r2SCAN predicts that CaPb(CO3)2 [R-3] has a me* in the ab plane of 1.1 mₑ and a me*[001] of 12 mₑ. r²SCAN+rVV10 gives RbTaS3 [P21/m] a volume of 27 Å³/atom. r²SCAN+rVV10 with HSE06 band edges predicts that Te_Zn in Zn2TeSe [R3m] (3a site at (0, 0, 0)) has a number of singly occupied orbitals in the +2 charge state of 0.00, a number of singly occupied orbitals in the +1 charge state of 1, a number of singly occupied orbitals in the 0 charge state of 0.00, a number of singly occupied orbitals in the -1 charge state of 1 and a number of singly occupied orbitals in the -2 charge state of 0.00. r²SCAN+rVV10 shifted to the HSE06 gap gives Ba2Te3O8 [C2/c] an optical absorption edge at 1 μm⁻¹ (direct transitions only) of 4.97 eV, a computed excess of the optical onset over the energy gap of 0.03 eV, an optical absorption edge at 10 μm⁻¹ (direct transitions only) of 5.33 eV, an absorption coefficient at 589 nm from direct transitions of 0.00 per μm and a photovoltaic efficiency limit of a 0.5 μm film from direct optical transitions of 0.0 %. HSE06 gives MgGeBi2 [P4/mmm] (remark: doubtful: it includes the strain energy of another functional's geometry) an enthalpy of formation of 0.1 eV/atom. r2SCAN predicts that Ca3Zn3Al [C2/m] has a main component Vzz of the EFG tensor at Al of -1.49 ×10²¹ V/m², an electric field gradient asymmetry η at the aluminum nucleus of 0.89, a magnitude of CQ(Al) of 5.27 MHz and a maximum aluminum nuclear quadrupole resonance (NQR) frequency of 1.42 MHz. LDA predicts that RbNa2Sc3S6 [Cm] has a computed minimum vertical band gap of 2.115 eV. PBEsol gives chalcopyrite CuBSe2 [I-42d] (ε_biax = -4.5% in the (100) plane) a frequency of the lowest Γ-point optical mode (negative values denote imaginary frequencies) of 52.41 1/cm. r²SCAN with HSE06 band edges predicts that Si_Ga in CuGaOS [P21/c] (defect formation energy minimized over growth conditions) has a midgap formation energy of 2.00 eV. r²SCAN+rVV10 with HSE06 band edges gives MoxW1−xSe2 (x = 0.75)/ZrSSe bilayer a CBM of the top layer relative to the bottom layer of 1.137 eV. r2SCAN predicts that YCu2InO4 [P-3m1] has an Y-projected ⟨ωph⟩ of 193 1/cm, a Cu-projected ⟨ωph⟩ of 160 1/cm, an In-projected ⟨ωph⟩ of 160 1/cm and an O-projected ⟨ωph⟩ of 442 1/cm. r2SCAN predicts that TlGd(PO4)2 [I-4m2] has a DOS effective mass md* of the conduction band of 0.54 mₑ, a NC (300 K) of 9.9e+18 per cm³, an energy separation to the next conduction band of the same spin of 2.98 eV, a separation between Ec↑ and Ec↓ of 0.00 eV, a hole effective mass of 3.7 mₑ and a density of states effective mass of holes of 4.3 mₑ. r²SCAN+U predicts that BaSrVF6 [P-31c] has a Bader volume averaged over Ba sites of 26.7 Å3, a Bader volume averaged over Sr sites of 17.4 Å3, a Bader volume averaged over V sites of 10.5 Å3 and a Bader volume averaged over F sites of 17.8 Å3. N12 predicts that Zn2SiO4 phase III (+1.5% [001]/[010] shear strain) has a ΔE vs. the undeformed cell of 0.433 meV atom⁻¹ and a τ of 0.738 GPa. HSE06 + SOC predicts that free holes in Ag2BeSiTe4 [I-4] has a peak thermoelectric power factor per relaxation time at 300 K of 6.5 ×10¹⁰ W/(m K² s), a peak thermoelectric power factor per relaxation time at 600 K of 22 ×10¹⁰ W/(m K² s) and a peak thermoelectric power factor per relaxation time at 900 K of 39 ×10¹⁰ W/(m K² s). r²SCAN with HSE06 band edges predicts that Zr on Y's site in KY3F10 [Fm-3m] (in the growth that favours it most) (remark: further charges may be stable) has a midgap formation energy of -1.96 eV. PBEsol gives Ba2HfO4 [I4/mmm] (+0.5% biaxial strain in the (110) plane) a lattice strain Δd/d0 of the (110) planes of -0.361 %. r2SCAN gives the (100) surface of LaFe2Al8 [Pbam] (ending in Al over 2 Al) a surface energy γ of 1.4 J m⁻². the study of a defect in HSE06 (with r²SCAN+rVV10's lattice and size correction) predicts that N_i in 2H-WS2 has an acceptor transition level of the defect above the valence band maximum (HSE06) of 0.76 eV and a deepest defect energy level above the VBM or below the CBM, whichever is closer (DFT-HSE06) of 0.76 eV. r²SCAN+rVV10 with HSE06 band edges predicts that zirconium diselenide/MoTeS bilayer (remark: this method failed a lab check: barrier for holes) has a VBM of the bottom layer relative to the top layer of -0.246 eV. r²SCAN+rVV10 predicts that a statistically disordered mixed crystal of ZnSn(Sb1−xPx)2 (x = 0.104) [I-42d] has a volume of 30 Å³/atom. r2SCAN predicts that Ba2Au2Zn [C2/m] (ε_biax = +1.6% in the (001) plane) has an average DOS within approximately ±0.2 eV of the Fermi level of 0.671 states/eV per atom, a ΔE vs. the undeformed cell of 1.953 meV atom⁻¹ and an average in-plane stress (tensile positive) of 0.685 GPa. r²SCAN shifted to the HSE06 gap predicts that La2AgGaS5 [Cmc21] has a refractive index in the long-wavelength limit of 2.64, an optical dielectric constant of 6.95, a refractive index at a wavelength of 589 nm of 2.88, a Δn(λ → ∞) of 0.063, an optical birefringence at 589 nm of 0.015 and an optical absorption edge at 1 μm⁻¹ (direct transitions only) of 2.25 eV. r2SCAN predicts that HfIrAl [Pnma] has a ρλ product along the least favorable axis of 26.1 ×10⁻¹⁶ Ω m². r²SCAN+rVV10 predicts that FrRuCl6 [R-3m] has an enthalpy of formation of -1.2 eV/atom. HSE06 predicts that Al_In in non-crystalline InGaZnO (atomic ratio In:Ga:Zn:O = 14.3:14.3:14.3:57.1) (averaged over sites) (remark: this method failed its lab check; a learned potential made the glass; the carrier often lies away from the defect) has a (1+/0) charge transition level above the VBM of 0.58 eV and a donor ionization energy (1+/0) of 2.11 eV. r²SCAN + SOC gives holes in Y2Be2GeO7 [P-421m] (remark: The holes are so heavy that they may hop rather than move in bands, which the calculation assumes) a S at carrier concentration 1e+18 cm⁻³ and T = 600 K of 846 μV/K, a S at carrier concentration 1e+19 cm⁻³ and T = 600 K of 648 μV/K, a S at carrier concentration 1e+20 cm⁻³ and T = 600 K of 449 μV/K and a S at carrier concentration 1e+21 cm⁻³ and T = 600 K of 251 μV/K. r2SCAN predicts that Li2PbGeSe4 [I-42m] has an enthalpy of formation of -0.8 eV/atom. r2SCAN gives LaOSe [Cmce] a main component Vzz of the EFG tensor at La of 8.84 ×10²¹ V/m², an electric field gradient asymmetry η at the lanthanum nucleus of 0.46, a magnitude of CQ(La) of 44.0 MHz, a maximum lanthanum nuclear quadrupole resonance (NQR) frequency of 9.23 MHz, a main component Vzz of the EFG tensor at O of 0.73 ×10²¹ V/m² and an electric field gradient asymmetry η at the oxygen nucleus of 0.88. optB86b-vdW predicts that La2N [R-3m] has an enthalpy of formation of -1.0 eV/atom. vdW-DF-C09 gives Na2La2SbCl5 [I4/mmm] (0.5 GPa) a volume of 32 Å³/atom. r²SCAN + SOC gives free holes in Y11Nb3O24 [P1] (remark: The holes are so heavy that they may hop rather than move in bands, which the calculation assumes) a peak thermoelectric power factor per relaxation time at 300 K of 5.9 ×10¹⁰ W/(m K² s), a peak thermoelectric power factor per relaxation time at 600 K of 6.0 ×10¹⁰ W/(m K² s) and a peak thermoelectric power factor per relaxation time at 900 K of 5.7 ×10¹⁰ W/(m K² s).